Calculated properties

[hybrid DFT (HSE06)] CrFe₂Pd₈ (space group C2/m, No. 12), (001)-oriented surface, slab thickness = 11.6 Å (remark: not the ground state): total magnetic moment per atom = 1.2 μ_B/atom
[DFT (LDA)] Hf₂S₂Se₄V (space group P3̄m1, No. 164): total magnetic moment per atom = 0.1 μ_B/atom
[DFT (r2SCAN)] Cd3Dy (space group I4/mmm), -2.4% uniaxial strain along [110]: total magnetic moment per atom = 0.0 μ_B/atom
[DFT (LDA)] CoLi₂O₂S₂Sr₂ (space group I4/mmm, No. 139), ε_[001] = +1.5%, uniaxial: total magnetic moment per atom = 0.2 μ_B/atom
[DFT (r2SCAN)] Li₇Se₆U (space group R3, No. 146): total magnetic moment per atom = 0.0 μ_B/atom
[DFT (r2SCAN)] Cs3AuSi4 (space group Pmmn): total magnetic moment per atom = 0.0 μ_B/atom
[DFT (r2SCAN)] B₂Co₈NiSi₄ (space group I4̄2m, No. 121): total magnetic moment per atom = 0.5 μ_B/atom
[DFT (r2SCAN)] NbV₆W₂ (space group P1̄, No. 2): total magnetic moment per atom = 0.0 μ_B/atom